Crystal  Space group  Functional  Remark  Total magnetic moment [μB per formula unit]
NaAg4Sb2  R-3m  DFT (r2SCAN)  -  0.00
CaCu2As2  I4/mmm  r2SCAN+rVV10  -  0.00
CdMnS2  P3m1  DFT (r2SCAN)  -  0.00
AgFe(SO4)2  C2/m  DFT (r2SCAN)  -  0.00
Ca15Mg(SeO3)16  P1  r2SCANh  -  0.00
Tb(SO3)F  P21/m  DFT (r2SCAN)  4f moments left out  0.00
Li2Fe(SO4)2  P21/c  DFT (r2SCAN)  the magnetic order is undecided  0.00
AlIr(OH)6  P21  DFT (r2SCAN)  -  0.00
NiO  R-3m  DFT (PBEsol)  -  0.00
AgTaS3  Cmcm  vdW-DF3-opt2  -  0.00
Co2Cu5  R-3m  DFT (PBEsol)  another spin order may be lower  3.18
KMgAl2P3  P63mc  hybrid DFT (HSE06)  -  0.00
Cr4Ti5GeO18  P-1  r2SCAN+U  -  0.00
ZnBe3Te4  P-43m  hybrid DFT (HSE06)  -  0.00
InSnTe2  R-3m  r2SCAN+rVV10  -  0.00
SiOF2  Ama2  DFT (r2SCAN)  -  0.00